First-principles data

TaF3 (tantalum trifluoride) in C2/m
functional: r2SCAN+rVV10
magnetization M: 0.00 Bohr magnetons per atom

NbRuSi in Ima2
functional: r2SCAN
elastic constant C44: 100 GPa
elastic constant C55: 130 GPa
elastic constant C66: 132 GPa

Mo2O4(P2O7) in Pnma, Sb on Mo's site, site 4c at -0.0 0.25 0.22, in the growth that favours it most
functional: r2SCAN with HSE06 band edges
formation energy for E_F in the middle of the band gap: 3.17 eV

C8H4FNO2 in P21/c
functional: r2SCAN+rVV10 shifted to the HSE06 gap
refractive index at 589 nm in a direction 31° from the a axis: 1.62
n_b(589 nm): 1.93
refractive index at 30° from [001] at a wavelength of 589 nm: 2.31

Rb2S5 (001) (P2_12_12_1) contacted by LaPd3 (100) (Pm-3m)
functional: r2SCAN+rVV10 with HSE06 band edges
remark: this method failed a lab check: a barrier's change between two metals on one substrate
Schottky barrier Φ_n: 1.19 eV
Schottky barrier Φ_p: 1.57 eV

zincblende Si0.5Ge0.5, Ga_Si–Ga_Si complex, ordered mixed crystal
functional: HSE06
μ_spin(q = 0): 0 μ_B
μ_spin(q = -1): 1 μ_B
μ_spin(q = -2): 0 μ_B

Sr5Mo2N7 in P-1, Si_N, 2i site at (0.03, 0.55, 0.82)
functional: r2SCAN with HSE06 band edges
donor level (0/+) above E_v: 0.12 eV
donor level (0/+) below E_c: 1.96 eV
acceptor level (−/0) above E_v: 0.85 eV
acceptor level (−/0) below E_c: 1.24 eV

ordered CoPdAs0.5P0.5 in P4mm
functional: r2SCAN
magnitude of the As quadrupole coupling constant: 39.0 MHz
position of the highest-frequency peak in the arsenic NQR spectrum: 19.5 MHz
electric field gradient (EFG) V_zz at phosphorus nuclei: -1.12 ×10²¹ V/m²
EFG asymmetry (P): 0.00

Sc2FePd9 in P4/mmm
functional: r2SCAN
DOS at E_F: 0.62 per eV per atom

ordered In0.5Al0.5P0.25Sb0.75 in R3m, under biaxial strain of -1% in the (0001) plane
functional: PBEsol
remark: without LO-TO splitting
maximum zone-center phonon frequency (no LO-TO splitting): 406 cm⁻¹

Sr2CaInN in P4/mmm
functional: PBEsol
electron-phonon resistivity at 300 K: 101.4 μΩ-cm

SrGaSbO in P6_3mc, p-type carriers
functional: HSE06 + spin-orbit coupling
S (900 K, doping 1e+18 cm⁻³): 531 μV K⁻¹
S (900 K, doping 1e+19 cm⁻³): 335 μV K⁻¹
S (900 K, doping 1e+20 cm⁻³): 155 μV K⁻¹

CsIn3O5 in Pnma
functional: r2SCAN shifted to the HSE06 gap
refractive index n (λ → ∞): 1.94
ε_inf: 3.78
refractive index at 589 nm: 2.00
long-wavelength Δn: 0.047
refractive-index anisotropy at 589 nm: 0.044
Abbe number: 22

Ti3InC in Cmcm, spin-unpolarized
functional: r2SCAN
formation energy per atom: -0.61 eV/atom

LaBN2 in R-3m
functional: r2SCAN
remark: without LO-TO splitting
maximum zone-center phonon frequency (no LO-TO splitting): 1701 cm⁻¹

Ta2Cu in P2_1/m
functional: PET-MAD-S 1.6 (machine-learned potential)
softest optical mode frequency at q = 0 (negative if unstable): 77.54 cm⁻¹

NaPbAlF6 in P-31c
functional: r2SCAN
per-atom electron population of the occupied F(2p) states: 5.7
VBM-referenced center of mass of the occupied F 2p partial DOS: -2.58 eV

Zr3Zn4Sn2 in C2/m
functional: r2SCAN
DOS(E_F) (with SOC): 0.19 per eV per atom

NbRhCu4 in F-43m
functional: r2SCAN
lattice parameter along the a axis: 6.722 angstrom
ρ_calc: 9.839 g/cm3
mean NN distance: 2.508 angstrom
min. Rh–1NN distance: 2.786 angstrom
first-shell Rh bond distance (max.): 2.911 angstrom

SrAlIrO6 in P312
functional: r2SCAN
logarithmic volume derivative of the magnetic moment: 0.03
incompressibility K: 99.2 GPa

CaAu in Cmcm
functional: r2SCAN+rVV10
ρ_calc: 7.95 g/cm3
energy relative to competing phases: -41 meV atom⁻¹
atomisation energy per atom: 3.82 eV/atom
electronic DOS g(E_F): 0.63 per eV per atom

LaZrNi2Ge2 in P-3m1
functional: LAK
density of states within about 0.2 eV of the Fermi energy: 0.516 states/eV per atom

V48Ga15BC16 in Pmm2, (010) slab
functional: r2SCAN
surface energy: 2.54 J m⁻²

KAu(SeO4)2 in C2/m
functional: r2SCAN
energy spacing of the two uppermost valence bands: 0.41 eV

CoH4C6O3 in P-1
functional: r2SCAN+rVV10
ΔE_hull: 313 meV atom⁻¹
atomisation energy per atom: 5.26 eV/atom
ρ_calc: 1.91 g/cm3

ScPtSn in P6_3mc, (10-10) slab, 7.8 Å thick
functional: PBEsol
vacuum work function: 4.76 eV

BaSrLa6Sc4Mg4Ge8H6 in P4mm
functional: r2SCAN
atomic volume: 21.1 Å³/atom

Tl2MgS4 in Fd-3m
functional: r2SCAN+rVV10
formation energy per atom: -0.56 eV/atom

La2CuAu3Ga4 in P-4m2
functional: r2SCAN
spectral width of the hyperbolic regime: 0.00 eV
absorptive part ε_2 of the interband dielectric function averaged from 800 to 2500 nm: 31

Nb12N13 in I-4m2
functional: r2SCAN
shear modulus: 213 GPa
Young's modulus (Y): 526 GPa

ScGaGe2 in I4/mmm
functional: r2SCAN
CIELAB lightness: 87
CIELAB a*: 0.00
b* value: -2
chroma C*: 2

Hf3AlN (001) (Cmcm) on top of MgS (100) (Fm-3m)
functional: r2SCAN+rVV10
minimum interfacial distance: 2.34 angstrom
dipole-induced potential shift at the interface: 1.02 eV